[HSE06 hybrid DFT] VWO4 [No. 109]: largest absolute integrated magnetization in any V atomic sphere = 1.57 Bohr magnetons, largest absolute integrated magnetization in any W atomic sphere = 0.47 Bohr magnetons
[r2SCAN meta-GGA] MgMoCo [No. 7]: volumetric mass density = 6.11 g/cc, energy relative to competing phases = 66 meV atom⁻¹, cohesive energy of the solid = 3.96 eV per atom, total density of states (TDOS) at E_F = 0.57 per eV per atom
[r2SCAN meta-GGA] Y2BiSbO8 [No. 65], 121Sb nuclear gamma resonance (NGR) spectrum: Sb Mössbauer shift δ (w.r.t. InSb) = 7.85 mm/s, nuclear quadrupole coupling constant of antimony = 5.75 mm/s, EFG V_zz (Sb) = -13.1 ×10²¹ V/m², η_Q(Sb) = 0.89
[r2SCAN + spin-orbit coupling] CsKNaBi [P-3m1]: spin-orbit-induced spin splitting in the valence band = 0.00 meV, linear spin-splitting coefficient for holes = 0.00 eV Å, spin splitting Δ_CB = 0.00 meV, conduction band spin splitting parameter α_c = 0.00 eV Å